Within HSE06, MgBi2HfO6 (#146) is found to have a lowest optical phonon at the zone centre (negative if imaginary) of 72.21 cm⁻¹.

Ag2WSe4 (#121) was studied in LDA, where its lowest optical phonon at the zone centre (negative if imaginary) equals 48.85 cm⁻¹.

Within PBEsol, Ag2H6N2IBr (#6) is found to have a lowest optical phonon at the zone centre (negative if imaginary) of 30.50 cm⁻¹, a mean electronic relative permittivity of 4.040 and a long-wavelength refractive index (mean over directions) of 2.010.

Within PBEsol, Na4PdPtH4 (#65) is found to have a lowest optical phonon at the zone centre (negative if imaginary) of 32.51 cm⁻¹.

Within SevenNet-0 (machine-learned potential), ordered Ba0.5Sr0.5AgP0.5Sb0.5 (#44) is found to have a lowest optical phonon at the zone centre (negative if imaginary) of 38.76 cm⁻¹.

Within SOGGA, KRbLaYTe4 (#10) ((001) plane strained biaxially by -0.8%) is found to have a lowest optical phonon at the zone centre (negative if imaginary) of 43.94 cm⁻¹.

LuPdCuSn (#216) (using the ScPdCuSn cell parameters) was studied in HSE06, where its lowest optical phonon at the zone centre (negative if imaginary) equals 116.1 cm⁻¹.

Within PET-OMat-S (machine-learned potential), SrBe2P2 (#164) is found to have a lowest optical phonon at the zone centre (negative if imaginary) of 134.9 cm⁻¹.